RuNi5 (Pmmn), (010) surface, 3.7 Å film / PBEsol+DMFT / Sommerfeld constant: 79.56 mJ/(mol K²)
tetragonal SrPt2In7 (I4/mmm, #139) / DFT (r2SCAN) / energy above the convex hull: 102 meV per atom / cohesive energy: 3.45 eV/atom / density of states at the Fermi level: 0.48 per eV per atom / band-structure Sommerfeld coefficient γ_band: 11.3 mJ/(mol K²) / crystallographic density D_x: 8.65 g/cm³ / formation energy E_f calculated with spin–orbit coupling (SOC): -0.446 eV/atom
tetragonal Ni5Cu (P4/mmm, #123), (101) facet, thickness t = 4.8 Å / PBEsol+DMFT / Sommerfeld constant: 266.64 mJ/(mol K²)
perovskite LaTmO3 / DFT (r2SCAN) / molar heat capacity at constant volume at 50 K: 24.0 J/(mol K) / molar heat capacity at constant volume at 100 K: 54.0 J/(mol K) / molar heat capacity at constant volume at 200 K: 89.0 J/(mol K) / molar heat capacity at constant volume at 298 K: 105.0 J/(mol K) / molar heat capacity at constant volume at 600 K: 119.0 J/(mol K) / molar heat capacity at constant volume at 1000 K: 122.5 J/(mol K)
hexagonal Y3Cu2Ag3 (P-62m, #189) / DFT (r2SCAN) / energy above the convex hull: 40 meV per atom / cohesive energy: 3.85 eV/atom / density of states at the Fermi level: 0.59 per eV per atom / band-structure Sommerfeld coefficient γ_band: 11.20 mJ/(mol K²) / crystallographic density D_x: 7.07 g/cm³
tetragonal Ba3SrNi2Bi2O12 (P-4m2, #115) / PBEsol+DMFT / Sommerfeld constant: 7.38 mJ/(mol K²)
amorphous Sb31Te69 / r²SCAN+rVV10 (remark: a learned potential made the glass) / vibrational entropy at 300 K: 6.16 k_B per atom / zero-point energy (ZPE): 16.3 meV per atom
triclinic Na3CoO3 (P-1, #2) / r²SCAN+U / molar heat capacity at constant volume at 50 K: 23.1 J/(mol K) / molar heat capacity at constant volume at 100 K: 70.7 J/(mol K) / molar heat capacity at constant volume at 200 K: 123.9 J/(mol K) / molar heat capacity at constant volume at 298 K: 146.3 J/(mol K) / molar heat capacity at constant volume at 600 K: 165.9 J/(mol K) / molar heat capacity at constant volume at 1000 K: 171.5 J/(mol K)
Ag5BrCl5 (C2/m) / DFT (r2SCAN) / energy above the convex hull: 9 meV per atom / cohesive energy: 2.61 eV/atom / density of states at the Fermi level: 0.37 per eV per atom / band-structure Sommerfeld coefficient γ_band: 9.7 mJ/(mol K²) / crystallographic density D_x: 5.29 g/cm³
orthorhombic rubidium monophosphide (RbP) (Pnma, #62) / r²SCAN+rVV10 / energy above the convex hull: 89 meV per atom / cohesive energy: 2.64 eV/atom / density of states at the Fermi level: 0.30 per eV per atom / band-structure Sommerfeld coefficient γ_band: 1.40 mJ/(mol K²) / crystallographic density D_x: 3.25 g/cm³
hexagonal yttrium manganite (YMnO3) (P6_3cm, #185) / r²SCAN+U / molar heat capacity at constant volume at 50 K: 10.5 J/(mol K) / molar heat capacity at constant volume at 100 K: 36.0 J/(mol K) / molar heat capacity at constant volume at 200 K: 76.5 J/(mol K) / molar heat capacity at constant volume at 298 K: 97.0 J/(mol K) / molar heat capacity at constant volume at 600 K: 116.5 J/(mol K) / molar heat capacity at constant volume at 1000 K: 121.5 J/(mol K)
orthorhombic AgBiSe3 (Cmcm, #63) / r²SCAN+rVV10 / vibrational entropy S_vib at T = 50 K: 53.0 J/(mol K) / vibrational entropy S_vib at T = 100 K: 114.5 J/(mol K) / vibrational entropy S_vib at T = 200 K: 192.5 J/(mol K) / vibrational entropy S_vib at T = 298 K: 240.5 J/(mol K) / vibrational entropy S_vib at T = 600 K: 326.5 J/(mol K) / vibrational entropy S_vib at T = 1000 K: 390.0 J/(mol K)
monoclinic La6RhIr3 (P2_1/m, #11) / DFT (r2SCAN) / energy above the convex hull: 21 meV per atom / cohesive energy: 5.76 eV/atom / density of states at the Fermi level: 0.53 per eV per atom / band-structure Sommerfeld coefficient γ_band: 12.5 mJ/(mol K²) / crystallographic density D_x: 8.74 g/cm³ / formation energy E_f calculated with spin–orbit coupling (SOC): -0.695 eV/atom
cubic Ta7Co (Im-3m, #229) / PBEsol+DMFT / Sommerfeld constant: 23.200 mJ/(mol K²)
rhombohedral Pr7AlBr12 (R-3, #148) / r²SCAN+rVV10 / energy above the convex hull: 36 meV per atom / density of states at the Fermi level: 0.42 per eV per atom / band-structure Sommerfeld coefficient γ_band: 19.6 mJ/(mol K²) / crystallographic density D_x: 4.86 g/cm³
Tl3In3Se2S4 (C2/m) / r²SCAN, harmonic / r2SCAN ratio of the top to the bottom of the first phonon gap (1 if gapless): 1 / zero-point energy E_ZP from r2SCAN phonons: 23.3 meV per atom / entropy of lattice vibrations at 298 K at the r2SCAN level: 527 J/(mol K)